Calculations on ScHfWO6 in P4_2nm with r²SCAN+U yield an electron density of states mass of 4.0 m_e, an effective density of conduction states at 300 K of 2e+20 per cm³, a distance to the next conduction band of its spin of 0.00 eV, a hole mass of 16 m_e, a hole density of states mass of 15 m_e and an effective density of valence states at 300 K of 1.5e+21 per cm³.

Calculations on benitoite-type BaTiGe3O9 with r2SCAN yield an electron density of states mass of 2.7 m_e, an effective density of conduction states at 300 K of 1.1e+20 per cm³, a distance to the next conduction band of 0.04 eV, a hole mass of 3.9 m_e, a hole density of states mass of 8.5 m_e and an effective density of valence states at 300 K of 6.2e+20 per cm³.

Calculations on GaCrVO6 in P4_2nm with r²SCAN+U yield an electron density of states mass of 4.2 m_e, an effective density of conduction states at 300 K of 2.2e+20 per cm³, a distance to the next conduction band of its spin of 0.00 eV, a distance to the conduction bottom of the other spin of 0.78 eV, a hole mass of 1.6 m_e and a hole density of states mass of 1.5 m_e.

Calculations on C13H18BrNO in P2_1 with r²SCAN+rVV10 yield an electron density of states mass of 5.9 m_e, an effective density of conduction states at 300 K of 3.6e+20 per cm³, a distance to the next conduction band of 0.00 eV, a hole mass of 41 m_e, a hole density of states mass of 20 m_e and an effective density of valence states at 300 K of 2.3e+21 per cm³.